Computed values

Compound, Space group, Method, Result
La6Bi3SbTe2, C2/m, r²SCAN+rVV10, elastic stiffness constant C46 -9.9 GPa
C20H31N8O11V3Zn2, P1, r²SCAN+rVV10, elastic stiffness constant C11 51.1 GPa; elastic stiffness constant C12 13.6 GPa; elastic stiffness constant C13 15.2 GPa; elastic stiffness constant C22 36.1 GPa; elastic stiffness constant C23 13.0 GPa; elastic stiffness constant C33 22.9 GPa
δ′-SrSiO3, -, r²SCAN, elastic stiffness constant C44 39.3 GPa; elastic stiffness constant C55 40.3 GPa; elastic stiffness constant C66 51.2 GPa; elastic stiffness constant C15 -10.4 GPa; elastic stiffness constant C25 -9.5 GPa; elastic stiffness constant C35 0.1 GPa
Bi2MnScO6, C2/c, r²SCAN+U, elastic stiffness constant C11 179 GPa; elastic stiffness constant C12 45.2 GPa; elastic stiffness constant C13 80.1 GPa; elastic stiffness constant C22 131 GPa; elastic stiffness constant C23 40.6 GPa; elastic stiffness constant C33 264 GPa